Calculated properties

| crystal | space group | case | theory | remark | result | experiment |
|---|---|---|---|---|---|---|
| Y12Ni6Ag | Im-3 | - | r²SCAN | - | shortest Ni–Ni bond length 2.37 Å; NN Y–Ni separation 2.65 Å; NN Y–Ag separation 3.46 Å | - |
| ordered AlSI₀.₅Br₀.₅ | Cm | +1.2% shear strain between [010] and [100] | HSE06+D3 | - | minimum optical phonon frequency ω_min at the Γ point (imaginary modes negative) 34.32 cm⁻¹ | - |
| Al₂ZnSc₂ | C2/m | - | r²SCAN | - | stiffness matrix element C46 -2.0 GPa | - |
| Au₃Pd₄Sc₂ | C2/m | - | r²SCAN | - | unscreened Drude plasma energy 3.92 eV; lowest unscreened intraband plasma energy over electric-field directions 3.41 eV; position of the lowest plasmon resonance 9.69 eV; solar absorptance α_s (opaque) 45 %; visible transmittance T_vis at a film thickness of 10 nm 22 %; spectral width of the indefinite-permittivity range 0.00 eV | - |
| LaPd3Ge | Cmcm | - | r²SCAN | - | unscreened Drude plasma energy 3.63 eV; lowest unscreened intraband plasma energy over electric-field directions 2.88 eV; position of the lowest plasmon resonance 10.25 eV; plasmonic figure of merit −ε′/ε″ at 633 nm 0.10; solar absorptance α_s (opaque) 44 %; visible transmittance T_vis at a film thickness of 10 nm 29 % | - |
| bixbyite In₂O₃ | - | Mo dopant on an In site (Mo_In), site 24d at 0.28 0 0.25 | HSE06 | further charges may be stable | zero-phonon line for hole capture in charge state +2 1.59 eV; relaxation energy E_rel (hole capture, initial charge +2) 0.96 eV; mean phonon energy E_ph for capture of a hole by the +2 charge state 72 meV; Huang–Rhys factor S (lower bound, hole capture, q = +2) 13.4; classical barrier for nonradiative hole capture in charge state +2 0.10 eV | - |
| C₂₆H₁₈Cl₆FeN₁₀S₂ | P1̄ | - | r²SCAN+rVV10 | - | formation energy -0.01 eV/atom | - |
| PtIrMg₂ | P4/mmm | - | r²SCAN | - | atomic volume 15.0 Å3/atom | - |
| L12 MnPt3 | Pm-3m | - | GGA-PBEsol | without LO-TO splitting | top zone-centre optical mode 210 cm⁻¹ | - |
| ordered Cs₀.₅K₀.₅NbO₃ | R3m | - | MACE-MPA-0 (machine-learned potential) | doubtful: the cell and its end members may not have kept one structure | energy of mixing ΔE_mix (reference states: KNbO₃ and CsNbO₃, both in space group R3m) 18.41 meV per atom | - |
| Hf2TiO6 | P42/mnm | - | r²SCAN | - | vibrational free energy F_vib at T = 50 K 66 meV per atom; vibrational free energy F_vib at T = 100 K 65 meV per atom; vibrational free energy F_vib at T = 200 K 56 meV per atom; vibrational free energy F_vib at T = 298 K 39 meV per atom; vibrational free energy F_vib at T = 600 K -47 meV per atom; vibrational free energy F_vib at T = 1000 K -217 meV per atom | - |
| amorphous Co59B30Fe11 | - | - | r²SCAN | a learned potential made the glass | constant-volume specific heat (harmonic approximation, 100 K) 0.220 J/g·K; constant-volume specific heat (harmonic approximation, 150 K) 0.324 J/g·K; constant-volume specific heat (harmonic approximation, 200 K) 0.392 J/g·K; constant-volume specific heat (harmonic approximation, 250 K) 0.438 J/g·K; constant-volume specific heat (harmonic approximation, 300 K) 0.468 J/g·K; constant-volume specific heat (harmonic approximation, 400 K) 0.505 J/g·K | - |
| skutterudite CoSb₃ | - | - | rev-vdW-DF2 | - | aggregate shear modulus 59.1 GPa; isotropic modulus of elasticity E 145 GPa; ν (polycrystalline) 0.226; elastic constant C11 188 GPa; elastic constant C12 37.8 GPa; elastic constant C13 37.8 GPa | shear modulus = 57 GPa (skutterudite, 298 K, 95% dense), Young's modulus = 136 GPa (skutterudite, 298 K, 99% dense), Poisson's ratio = 0.2 (skutterudite, 298 K, 99% dense) |
| In2AlAs3 | P63mc | (10-10) surface, 3.6 Å film | HLE17 | - | surface ionization potential 6.25 eV | - |
| Pt₂PdSc | P4/mmm | - | r²SCAN | - | Bader volume averaged over Sc sites 9.3 Å3; Bader volume averaged over Pd sites 16.0 Å3; Bader volume averaged over Pt sites 18.8 Å3 | - |
| Bi₃GeS₆ | Cmc2₁ | - | r²SCAN+rVV10 | - | N(E_F) 0.42 per eV per atom | - |
| InNa₂AsTe₄ | P2/m | - | r²SCAN+rVV10 | - | electric field gradient V_zz at In 0.81 ×10²¹ V/m²; asymmetry parameter η of the In EFG tensor 0.41; modulus of the indium nuclear quadrupole coupling e²Qq/h 15.1 MHz; max. NQR freq. (In) 2.48 MHz; electric field gradient V_zz at As -1.47 ×10²¹ V/m²; asymmetry parameter η of the As EFG tensor 0.43 | - |
| Ca7VN6 | Pbcn | - | r²SCAN | - | electric field gradient V_zz at V 1.26 ×10²¹ V/m²; asymmetry parameter η of the V EFG tensor 0.95; modulus of the vanadium nuclear quadrupole coupling e²Qq/h 1.58 MHz; max. NQR freq. (V) 0.306 MHz | - |
| Ga₃Ta₂Ti₄C₃ | C2/c | - | r²SCAN | - | stiffness matrix element C46 0.3 GPa | - |
| Au₂ThCs₂Se₄ | C2/m | - | GGA-PBEsol | - | effective mass of electrons 0.33 m_e | - |
| Sc2Ir2Ga | Immm | - | r²SCAN | - | formation energy -0.96 eV/atom | - |
| HoO₃H₃ | P6₃/m | - | r²SCAN | - | rms atomic displacement of holmium per Cartesian direction at 298 K 0.075 Å; rms atomic displacement of oxygen per Cartesian direction at 298 K 0.094 Å; rms atomic displacement of hydrogen per Cartesian direction at 298 K 0.184 Å | - |
| Ba3Sr3As4P2 | P-62m | - | MACE-MPA-0 (machine-learned potential) | - | elastic constant C44 24.21 GPa; VRH Poisson's ratio 0.274; polycrystalline longitudinal sound velocity 3.673 km/s; S-wave velocity of the polycrystalline material 2.050 km/s; Debye temperature derived from elastic moduli 212.1 K | - |
| La₃O₃Se | C2/m | (001) surface | r²SCAN | may be polar | surface formation energy 0.59 J/m^2 | - |